Pt₃CoSc₄ in I4/mmm, No. 139 / r2SCAN meta-GGA / calculated band gap including spin-orbit coupling: 0.00 eV
PdCu4Au in F-43m / r2SCAN meta-GGA / calculated band gap including spin-orbit coupling: 0.00 eV
AmAgZnP2 in P3m1 / r2SCAN meta-GGA / calculated band gap including spin-orbit coupling: 0.00 eV
AuPtCa₂N in P4/mmm, No. 123 / HSE06 hybrid DFT / calculated band gap including spin-orbit coupling: 0.00 eV
RuTiHf in Amm2, No. 38 / r2SCAN meta-GGA / calculated band gap including spin-orbit coupling: 0.00 eV
Au₂YLa₂ in P4/mbm, No. 127 / r2SCAN meta-GGA / calculated band gap including spin-orbit coupling: 0.00 eV
Ti₂HfSr₄O₁₀ in P2₁, No. 4 / HSE06 hybrid DFT / calculated band gap including spin-orbit coupling: 4.01 eV / density: 5.82 g/cm³ / signed distance to the hull of all other phases (positive above): 20 meV atom⁻¹
Pt₈IrV₂ in C2/m, No. 12 / r2SCAN meta-GGA / calculated band gap including spin-orbit coupling: 0.00 eV